Computed values

r2SCAN run on ZnAlON (Pmc2_1) finished: cell volume V = 88.80 Å³, number of formula units Z = 2, volume per atom = 11.10 Å³
PET-OMat-S (machine-learned potential) run on CeTi (R-3m) finished: volume of the unit cell (hexagonal axes) = 131.8 Å³, number of atoms in the cell = 6
r2SCAN+SOC run on palladium tetrafluoride (PdF4) (Fdd2) finished: unit cell volume (Z = 8) = 500.5 Å³
r2SCAN run on ZrCu5P (P4/mmm) finished: conventional cell volume = 99.90 Å³, number of formula units Z = 1
MACE-MPA-0 (a learned potential that was trained on PBE), at its own relaxed structure and not DFT's run on tetragonal potassium superoxide finished: cell volume V = 108.5 Å³, number of atoms in the cell = 6
r2SCAN run on ZrNbSe (P4/nmm) finished: unit-cell volume (Z = 2) = 124.6 Å³
r2SCAN run on Ag4CuAuBi2Te8 (I-4m2) finished: conventional cell volume (32 atoms) = 928.6 Å³, volume per atom = 29.02 Å³
PBEsol run on FeCo2Pt (P-6m2) finished: cell volume V = 48.32 Å³, number of formula units Z = 1
MACE-MPA-0+D3(BJ) (machine-learned potential) run on Hg6ZnS2Se5 (R3m) finished: unit cell volume (hexagonal axes) = 1159 Å³, number of atoms in the cell = 42
r2SCAN+U run on AgCo(SeO3)2 (R3) finished: cell volume (hexagonal axes) = 390.0 Å³, number of formula units Z = 3
PBEsol0+SOC run on CsRbCd2P2 (P4mm) finished: cell volume V = 166.4 Å³, number of atoms in the cell = 6, volume per atom = 27.74 Å³
PBEsol run on Ag4Ni5 (C2/m) finished: cell volume V (18 atoms) = 237.6 Å³